Simulation summary

Calculations on monoclinic lutetium indium tin oxide (Lu2InSn3O6) (C2/m) with hybrid DFT (HSE06) yield a unit cell volume (Z = 2) of 393.2 Å³.
Calculations on alpha-Ti (P63/mmc) with revPBE yield a unit cell volume (2 atoms) of 35.60 Å³.
Calculations on tetragonal Cu2GaSe2I (P-4m2) with r2SCAN+rVV10 yield a conventional cell volume of 277.6 Å³ and a number of atoms in the cell of 12.
Calculations on hexagonal NaNbSeS (P63mc) with r2SCAN+rVV10 yield a volume of the unit cell of 150.6 Å³ and a number of atoms in the cell of 8.
Calculations on rhombohedral Hf-Mo-Pt compound Hf2Mo3Pt (R-3m) with hybrid DFT (HSE06) yield a unit cell volume (hexagonal axes, 18 atoms) of 314.9 Å³.
With r2SCAN+D4, we obtain for trigonal Cd2Te3Br4 (P-3m1) a unit cell volume (9 atoms) of 283.7 Å³.
Calculations on tetragonal HfZrSi2O8 (I-4) with MACE-MPA-0+D3(BJ) (machine-learned potential) yield a unit cell volume of 238.2 Å³ and a number of formula units Z of 2.
Calculations on orthorhombic uranium iridium tin germanide (U2Ir2SnGe3) (Immm) with DFT (PBE) yield a unit cell volume of 643.5 Å³ and a number of atoms in the cell of 32.
With HSE06+D3(BJ), we obtain for SnPt2S2Se4 (C2/m) a unit-cell volume (18 atoms) of 365.5 Å³.
Calculations on rhombohedral Ta-Rh compound TaRh3 (R-3m) with PET-MAD-S 1.6 (machine-learned potential) yield a unit cell volume (hexagonal axes) of 520.9 Å³ and a number of formula units Z of 9.
Calculations on tetragonal Gd-Ni-Sn compound GdNi2Sn2 (P4/nmm) with DFT (r2SCAN) yield a conventional cell volume (Z = 2) of 192.5 Å³ and a volume per atom of 19.25 Å³.
Calculations on rhombohedral magnesium iodide (MgI2) (R-3m) with r2SCAN+rVV10 yield a conventional cell volume (hexagonal axes) of 619.1 Å³ and a number of formula units Z of 6.
Calculations on hexagonal Mo-Rh-Ni compound MoRhNi (P63/mmc) with DFT-LDA (remark: doubtful) yield a unit cell volume (Z = 2) of 77.13 Å³ and a volume per atom of 12.85 Å³.
Calculations on ferroelectric NaNO2 with BLYP+D3(BJ) yield a volume of the conventional unit cell of 102.9 Å³ and a number of atoms in the cell of 8.
With DFT (r2SCAN), we obtain for triclinic titanium tungsten nitride (Ti3WN6) (P-1) a unit-cell volume of 1083 Å³ and a number of formula units Z of 8.
Calculations on monoclinic NiFe2O2F4 (C2/m) with r2SCAN+rVV10 yield a unit cell volume of 193.3 Å³, a number of formula units Z of 2 and a volume per atom of 10.74 Å³.
Calculations on tetragonal SiGe (I-4m2) with DFT (r2SCAN) yield a conventional cell volume of 67.57 Å³, a number of formula units Z of 2 and a volume per atom of 16.89 Å³.
With DFT (r2SCAN), we obtain for tetragonal rubidium silver sulfide (RbAgS) (P4/nmm) a volume of the conventional unit cell of 153.7 Å³ and a number of formula units Z of 2.
Calculations on monoclinic Fe-Pt-Pd compound Fe2Pt2Pd5 (C2/m) with MACE-MPA-0 (machine-learned potential) yield a unit cell volume of 267.6 Å³ and a number of atoms in the cell of 18.
Calculations on cubic AlB3Sb4 (P-43m) with PET-OMAD-S+D3(BJ) (machine-learned potential) yield a volume of the conventional unit cell (8 atoms) of 159.9 Å³.
Calculations on tetragonal Hf-Nb-Ru-Cu compound Hf2NbRu2Cu (P4mm) with hybrid DFT (HSE06) yield a unit cell volume of 98.04 Å³ and a number of atoms in the cell of 6.
With DFT (r2SCAN), we obtain for A15 Mo3Ge a conventional cell volume of 120.2 Å³, a number of formula units Z of 2 and a volume per atom of 15.02 Å³.
With DFT (PBEsol), we obtain for trigonal Nb2MoCN2 (P3m1) a volume of the conventional unit cell of 63.12 Å³, a number of formula units Z of 1 and a volume per atom of 10.52 Å³.
With PET-OMat-S (machine-learned potential), we obtain for monoclinic gallium aluminum telluride (GaAlTe3) (Cc) a cell volume V (Z = 4) of 662.0 Å³.
Calculations on double perovskite Ba2ZnWO6 with hybrid DFT (HSE06) yield a conventional cell volume of 535.6 Å³ and a number of atoms in the cell of 40.
With hybrid DFT (HSE06), we obtain for CsSnGaF6 (P1) a unit cell volume (Z = 1) of 173.2 Å³.
Calculations on monoclinic hafnium zirconium oxide (Hf3ZrO8) (Pm) with hybrid DFT (HSE06) yield a volume of the unit cell of 117.5 Å³ and a number of atoms in the cell of 12.
With DFT (r2SCAN), we obtain for hexagonal titanium germanide (TiGe) (P63/mmc) a volume of the conventional unit cell (Z = 2) of 85.51 Å³.
Calculations on rhombohedral indium gallium antimonide (InGaSb2) (R3m) with DFT (PBEsol) yield a unit cell volume (hexagonal axes) of 757.9 Å³, a number of formula units Z of 6 and a volume per atom of 31.58 Å³.
Calculations on hexagonal tantalum niobium nitride (Ta4NbN5) (P-6m2) with DFT (PBEsol) yield a conventional cell volume of 106.3 Å³ and a number of formula units Z of 1.
With SevenNet-0 (machine-learned potential), we obtain for trigonal hafnium titanium niobium nitride (HfTiNbN3) (P3m1) a unit cell volume (6 atoms) of 64.79 Å³ and a volume per atom of 10.80 Å³.
Calculations on monoclinic InAlBSb3 (Cm) with r2SCAN+D3(BJ) yield a cell volume V (Z = 4) of 640.8 Å³.